DFT results

Task: estimate the DFT (r2SCAN) result for Na1 O4 Pb1 Pd1 [C2/c].
Answer: average volume of sodium atoms by Bader partitioning 9.3 Å^3, average volume of lead atoms by Bader partitioning 15.0 Å^3, average volume of palladium atoms by Bader partitioning 13.3 Å^3 and average volume of oxygen atoms by Bader partitioning 15.3 Å^3

Task: estimate the DFT (r2SCAN) result for YSc5In3 [P63/mcm].
Answer: atomic volume 24.0 Å3/atom

Task: estimate the PET-OMat-S (machine-learned potential) result for Al3 In1 P3 Sb1 [Amm2].
Answer: softest optical mode frequency at q = 0 (negative if unstable) 35.27 1/cm

Task: estimate the DFT (r2SCAN) result for Au1 Ga4 Sr1 [Cmcm].
Answer: ωp 4.94 eV, root mean square (RMS) electron velocity on the Fermi surface 9.07 ×10⁵ m/s, product of resistivity and mean free path 19.0 ×10⁻¹⁶ Ω m², minimum unscreened plasma frequency 4.37 eV, maximum plasma frequency 5.46 eV and product of bulk resistivity and mean free path (ρ0λ) along the optimal axis 16.2 ×10⁻¹⁶ Ω m²

Task: estimate the r²SCAN+rVV10 result for Au3 Cs2 Sb4 [Fmmm].
Answer: magnitude of CQ(Sb) 188 MHz and frequency of the uppermost Sb NQR line 55.1 MHz

Q: What does DFT (r2SCAN) give for Ba2 Co12 Si7 [P-6]?
A: The average partial charge on barium by Bader partitioning is 1.09 e, the average partial charge on cobalt by Bader partitioning is -0.29 e and the average partial charge on silicon by Bader partitioning is 0.18 e.

Task: estimate the DFT (r2SCAN) result for the (001) Al1 Mg4 surface [Immm] (terminated by Mg over Mg and Al).
Answer: surface relaxation Δz of the outer Mg atoms (relative to the slab center, outward positive) -0.03 Å

Task: estimate the hybrid DFT (HSE06) result for NaUBr6 [C2].
Answer: calculated electronic band gap 2.84 eV